{"formula": "TaAl", "sg": "P-6m2", "xc": "LDA", "unit-cell volume (2 atoms) [Å³]": 32.89}
{"formula": "monoclinic GeHf₅N₈", "sg": "Pm", "xc": "PET-OMAD-S+D3(BJ) (machine-learned potential)", "volume of the unit cell (14 atoms) [Å³]": 207.1}